Simulation summary

crystal  space group  functional  result
Ti2Sn  P63/mmc, no. 194  PBEsol  unit cell volume (Z = 2) 105.9 Å³
Lu2Tc2O7 pyrochlore  -  r2SCAN  unit cell volume (88 atoms) 1037 Å³